{"compound": "Ba4Sb2O", "space_group": "I4mm, No. 107", "method": "evGW0 from r²SCAN", "smallest direct gap from eigenvalue self-consistent GW0 [eV]": 1.65}